r2SCAN+rVV10 predicts that a 2D sheet of Nb2S3Te (-1.6% uniaxial strain along a shortest lattice vector) (remark: doubtful) has a WF of 5.92 eV. r²SCAN gives Zr2Co3Sn2(10-11) in R3m (a half-occupied layer of Sn termination above Zr) a WF of 3.84 eV. r²SCAN predicts that Sc6IrTe2(11-20) in P-62m (Sc termination above 2 Sc) has a WF of 3.17 eV. r²SCAN predicts that Cr8P5(0 1 0) in Amm2 (Cr termination above Cr and P) has a WF of 4.35 eV.